Calculated properties

Task: estimate the r2SCAN result for the potassium lithium neptunium sulfide K2Li2NpS4 [C2/m].
Answer: mean Bader charge (K) 0.83 e, mean Bader charge (Li) 0.87 e, mean Bader charge (Np) 2.04 e and mean Bader charge (S) -1.36 e

Q: What does r2SCAN give for the barium lanthanum boride Ba3LaB24 [P4/mmm]?
A: The mean Bader charge (Ba) is 1.41 e, the mean Bader charge (La) is 1.83 e and the mean Bader charge (B) is -0.25 e.

Q: What does r2SCAN give for antifluorite diberyllium boride?
A: The mean Bader charge (Be) is 1.60 e and the mean Bader charge (B) is -3.20 e.

Task: estimate the r2SCAN+rVV10 result for KTl2InBr4 [P2/m].
Answer: mean Bader charge (K) 0.84 e, mean Bader charge (Tl) 0.67 e, mean Bader charge (In) 0.72 e and mean Bader charge (Br) -0.72 e

Task: estimate the r2SCAN result for intermetallic Ta5Nb2Pt [C2/m].
Answer: mean Bader charge (Ta) 0.17 e, mean Bader charge (Nb) 0.32 e and mean Bader charge (Pt) -1.49 e

Task: estimate the r2SCAN result for intermetallic WPd6Al [P4/mmm].
Answer: mean Bader charge (W) 1.12 e, mean Bader charge (Pd) -0.45 e and mean Bader charge (Al) 1.60 e

Q: What does r2SCAN give for intermetallic Y6Pd2Au [Immm]?
A: The mean Bader charge (Y) is 1.18 e, the mean Bader charge (Pd) is -2.15 e and the mean Bader charge (Au) is -2.78 e.

Q: What does r2SCAN give for LaAuN [P4/nmm]?
A: The mean Bader charge (La) is 1.82 e, the mean Bader charge (Au) is -0.26 e and the mean Bader charge (N) is -1.56 e.

Q: What does r2SCAN+rVV10 give for BiSn4TeSe2 [P2/m]?
A: The mean Bader charge (Bi) is -0.42 e, the mean Bader charge (Sn) is 0.70 e, the mean Bader charge (Te) is -0.68 e and the mean Bader charge (Se) is -0.85 e.

Task: estimate the r2SCAN+rVV10 result for ScIBr3 [P-1].
Answer: mean Bader charge (Sc) 1.91 e, mean Bader charge (I) 0.02 e and mean Bader charge (Br) -0.64 e

Q: What does r2SCAN give for intermetallic CaMgAu2Al [I-4m2]?
A: The mean Bader charge (Ca) is 1.46 e, the mean Bader charge (Mg) is 1.55 e, the mean Bader charge (Au) is -2.19 e and the mean Bader charge (Al) is 1.37 e.

Task: estimate the r2SCAN+rVV10 result for the strontium lanthanum selenide SrLa2Se4 [Cmcm].
Answer: mean Bader charge (Sr) 1.55 e, mean Bader charge (La) 1.85 e and mean Bader charge (Se) -1.31 e

Task: estimate the r2SCAN result for Hf3TiRu2 [P4/mmm].
Answer: mean Bader charge (Hf) 1.06 e, mean Bader charge (Ti) 0.22 e and mean Bader charge (Ru) -1.70 e

Q: What does r2SCAN give for the palladium aluminum germanide Pd6Al2Ge [P42/mnm]?
A: The mean Bader charge (Pd) is -0.70 e, the mean Bader charge (Al) is 1.83 e and the mean Bader charge (Ge) is 0.52 e.

Task: estimate the r2SCAN result for intermetallic CoIrSn4 [P4/mmm].
Answer: mean Bader charge (Co) -0.55 e, mean Bader charge (Ir) -1.35 e and mean Bader charge (Sn) 0.47 e

Q: What does r2SCAN+rVV10 give for the thallium terbium holmium sulfide Tl3Tb2HoS6 [C2/m]?
A: The mean Bader charge (Tl) is 0.62 e, the mean Bader charge (Tb) is 1.94 e, the mean Bader charge (Ho) is 1.95 e and the mean Bader charge (S) is -1.28 e.

Task: estimate the r2SCAN result for intermetallic YNi4Sn [F-43m].
Answer: mean Bader charge (Y) 1.59 e, mean Bader charge (Ni) -0.42 e and mean Bader charge (Sn) 0.08 e

Q: What does r2SCAN give for the lanthanum zirconium fluoride LaZr3F15 [R3m]?
A: The mean Bader charge (La) is 2.45 e, the mean Bader charge (Zr) is 2.92 e and the mean Bader charge (F) is -0.75 e.

Task: estimate the r2SCAN result for the rubidium copper chromium sulfide RbCu2CrS4 [Ama2].
Answer: mean Bader charge (Rb) 0.86 e, mean Bader charge (Cu) 0.56 e, mean Bader charge (Cr) 1.29 e and mean Bader charge (S) -0.82 e

Task: estimate the r2SCAN result for Ba2LaIrO6 [R-3].
Answer: mean Bader charge (Ba) 1.58 e, mean Bader charge (La) 2.05 e, mean Bader charge (Ir) 2.06 e and mean Bader charge (O) -1.21 e

Task: estimate the r2SCAN+rVV10 result for the cesium lithium tin iodide Cs2Li2SnI6 [C2/m].
Answer: mean Bader charge (Cs) 0.85 e, mean Bader charge (Li) 0.89 e, mean Bader charge (Sn) 1.02 e and mean Bader charge (I) -0.75 e

Q: What does r2SCAN+rVV10 give for Janus SnSeS [P3m1]?
A: The mean Bader charge (Sn) is 1.53 e, the mean Bader charge (Se) is -0.68 e and the mean Bader charge (S) is -0.84 e.

Task: estimate the r2SCAN result for intermetallic NbGa3 [I4/mmm].
Answer: mean Bader charge (Nb) 0.68 e and mean Bader charge (Ga) -0.23 e

Q: What does r2SCAN give for the yttrium gallium silicide Y3Ga2Si3 [Cmcm]?
A: The mean Bader charge (Y) is 1.58 e, the mean Bader charge (Ga) is -0.78 e and the mean Bader charge (Si) is -1.06 e.

Task: estimate the r2SCAN result for Pd2AgAl [P4/mmm].
Answer: mean Bader charge (Pd) -1.03 e, mean Bader charge (Ag) 0.06 e and mean Bader charge (Al) 2.00 e

Task: estimate the r2SCAN result for Sc4IrBi [P21/m].
Answer: mean Bader charge (Sc) 1.22 e, mean Bader charge (Ir) -2.97 e and mean Bader charge (Bi) -1.91 e

Task: estimate the r2SCAN result for the potassium tungsten nitride K3WN3 [Cmcm].
Answer: mean Bader charge (K) 0.79 e, mean Bader charge (W) 2.33 e and mean Bader charge (N) -1.57 e

Task: estimate the r2SCAN+U result for the radium calcium neptunium oxide Ra2CaNpO6 [C2/m].
Answer: mean Bader charge (Ra) 1.63 e, mean Bader charge (Ca) 1.58 e, mean Bader charge (Np) 2.76 e and mean Bader charge (O) -1.27 e

Task: estimate the r2SCAN result for intermetallic La8CuAl2 [C2/m].
Answer: mean Bader charge (La) 0.62 e, mean Bader charge (Cu) -1.65 e and mean Bader charge (Al) -1.64 e

Task: estimate the r2SCAN result for the copper arsenide Cu5As [Cmme].
Answer: mean Bader charge (Cu) 0.08 e and mean Bader charge (As) -0.41 e

Task: estimate the r2SCAN result for the scandium platinum antimonide Sc6PtSb2 [P-62m].
Answer: mean Bader charge (Sc) 1.35 e, mean Bader charge (Pt) -3.58 e and mean Bader charge (Sb) -2.27 e

Task: estimate the r2SCAN result for intermetallic EuZn13 [Fm-3c].
Answer: mean Bader charge (Eu) 1.35 e and mean Bader charge (Zn) -0.10 e